Computed values

## Ag1 Al6 Cu2 Pt1 (#156)
hybrid DFT (HSE06) results
conventional cell volume (10 atoms): 158.9 Å³